{"compound": "Ag2CoSiTe4", "space_group": "I-4", "method": "GGA-PBEsol", "remark": "not the ground state", "total magnetic moment per formula unit [Bohr magnetons]": 2.48}
{"compound": "HgMnSSe", "space_group": "R3m", "method": "GGA-PBEsol", "net moment [μB/formula unit]": 0.00}
{"compound": "FeNiS2", "space_group": "P-4m2", "method": "rVV10", "total spin moment [μB per formula unit]": 0.00}
{"compound": "Sn2Tc", "space_group": "I4/m", "method": "r²SCAN", "magnetic moment [μB/formula unit]": 0.00}
{"compound": "O6Pb2RuZr", "space_group": "C2/m", "method": "WC", "remark": "another spin order may be lower", "total magnetic moment per formula unit [Bohr magnetons]": 2.00}
{"compound": "BaInLiP2", "space_group": "P2/m", "method": "GGA-PBE", "total magnetic moment per formula unit [Bohr magnetons]": 0.00}
{"compound": "MoS4Ta", "space_group": "Pm", "method": "r²SCAN+rVV10", "magnetic moment per formula unit [μB]": 0.00}
{"compound": "CrO4Ta", "space_group": "I4_1md", "method": "r²SCAN", "remark": "the magnetic order is undecided", "magnetic moment per formula unit [μB]": 3.0}